rhombohedral BiBaO3 / r2SCAN / unit cell volume (hexagonal axes) 497.3 Å³ / number of atoms in the cell 30
MgSb2F8 (#12) / PET-MAD-S 1.6+D3(BJ) (machine-learned potential) / unit cell volume (22 atoms) 306.5 Å³ / volume per atom 13.93 Å³
Zr2CSb (#194) / r2SCAN+SOC / volume of the unit cell 144.3 Å³ / number of atoms in the cell 8 / volume per atom 18.04 Å³
AuKSi2 (#123) / r2SCAN / unit cell volume (4 atoms) 166.8 Å³
PtFe5 (#65) / EAM (force field) / unit cell volume (Z = 2) 138.2 Å³
Ag5Au7 (#12) / PET-OMAD-S (machine-learned potential) / cell volume V (Z = 2) 403.6 Å³
IrCoF6 (#143) / PET-OMat-S (machine-learned potential) / unit cell volume (24 atoms) 313.6 Å³ / volume per atom 13.07 Å³
AuKRbBr4 (#47) / PBEsol / conventional cell volume 244.1 Å³ / number of formula units Z 1
In4As3P (#215) / MACE-MPA-0 (machine-learned potential) / conventional cell volume 231.0 Å³ / number of formula units Z 1 / volume per atom 28.87 Å³
NiIr8 (#139) / PET-OMat-S (machine-learned potential) / volume of the unit cell 255.3 Å³ / number of formula units Z 2 / volume per atom 14.18 Å³
FeZn2OCl5 (#38) / r2SCAN+U+rVV10 / cell volume (Z = 4) 787.0 Å³
ordered PbGe0.5Sn0.5 (#156) / AM05 / volume of the conventional unit cell 282.0 Å³ / number of atoms in the cell 8
WTi3 (#63) / PET-OMat-S (machine-learned potential) / cell volume 266.1 Å³ / number of atoms in the cell 16
Fe3Si (#194) / SevenNet-0 (machine-learned potential) / unit cell volume (Z = 2) 89.02 Å³ / volume per atom 11.13 Å³
Al4In2P3As3 (#156) / LDA / volume of the conventional unit cell 273.8 Å³ / number of atoms in the cell 12 / volume per atom 22.82 Å³
α-PbO2-type MgH2 / PBEsol / volume of the unit cell 118.2 Å³ / number of atoms in the cell 12